DFT results

trigonal barium cadmium tantalate [P-3m1, No. 164]
functional: DFT-r2SCAN
mass density: 7.84 g/cm³
energy above the lowest-energy combination of other phases: -49 meV per atom
cohesive energy per atom: 6.31 eV atom⁻¹

monoclinic CrTi2F9 [C2, No. 5]
functional: r²SCAN+U+rVV10
mass density: 3.00 g/cm³
energy above the lowest-energy combination of other phases: 28 meV per atom

CuNiF6 [R-3]
functional: DFT-r2SCAN
mass density: 4.52 g/cm³
cohesive energy per atom: 3.52 eV atom⁻¹
electronic DOS g(E_F): 0.33 per eV per atom

tetragonal K3TcO2F3 [P4/mmm, No. 123]
functional: DFT-r2SCAN
mass density: 3.54 g/cm³
energy above the lowest-energy combination of other phases: 48 meV per atom
cohesive energy per atom: 4.36 eV atom⁻¹

LiMnF4 [R3]
functional: r²SCAN+U
mass density: 3.40 g/cm³
energy above the lowest-energy combination of other phases: 65 meV per atom

monoclinic lithium metagermanate [C2/m, No. 12]
functional: DFT-r2SCAN
mass density: 4.45 g/cm³
energy above the lowest-energy combination of other phases: -42 meV per atom
cohesive energy per atom: 4.73 eV atom⁻¹
lab value: Li2GeO3 (orthorhombic, Cmc21): density 3.53 g/cm³

orthorhombic LiAlSi2O6 [C222, No. 21]
functional: r²SCAN+D4
mass density: 2.39 g/cm³
energy above the lowest-energy combination of other phases: 20 meV per atom
lab value: LiAlSi2O6 (spodumene, C2/c): density 3.2 g/cm³ (specific gravity of mineral)

monoclinic PtRhF5 [C2/c, No. 15]
functional: DFT-r2SCAN
mass density: 6.44 g/cm³
energy above the lowest-energy combination of other phases: 46 meV per atom
cohesive energy per atom: 3.72 eV atom⁻¹

cubic Nb4FeRu3Sb4 [P-43m, No. 215]
functional: DFT-PBEsol
mass density: 9.052 g/cm³
nearest-neighbor distance averaged over all atoms: 2.594 Å
cell parameter a: 6.068 Å
average distance from Fe to its 8 nearest neighbors: 2.578 Å
average distance from Ru to its 8 nearest neighbors: 2.644 Å

ThPd2Al3 [P6/mmm]
functional: DFT-r2SCAN
mass density: 8.03 g/cm³
energy above the lowest-energy combination of other phases: -73 meV per atom
electronic DOS g(E_F): 0.297 per eV per atom

orthorhombic V2O4·H2O [Fmm2, No. 42]
functional: r²SCAN+U
mass density: 2.84 g/cm³
energy above the lowest-energy combination of other phases: 138 meV per atom

tetragonal LiMnN [P4/nmm, No. 129]
functional: DFT-r2SCAN
mass density: 4.13 g/cm³
energy above the lowest-energy combination of other phases: 51 meV per atom
cohesive energy per atom: 3.74 eV atom⁻¹